YGaN2 (I-42d) was studied in LDA, where its lowest optical-branch frequency at the BZ center (negative for an imaginary mode) equals 172.2 cm^-1.
fluorite-type LaH2 (Fm-3m) was studied in PET-OMAD-S (machine-learned potential), where its lowest optical-branch frequency at the BZ center (negative for an imaginary mode) equals 606.4 cm^-1.
Within PBEsol, CdZn (Fd-3m) is found to have a lowest optical-branch frequency at the BZ center (negative for an imaginary mode) of 77.82 cm^-1.
Within r2SCAN+rVV10, Y2Te2S (R-3m) is found to have a lowest optical-branch frequency at the BZ center (negative for an imaginary mode) of 49.55 cm^-1.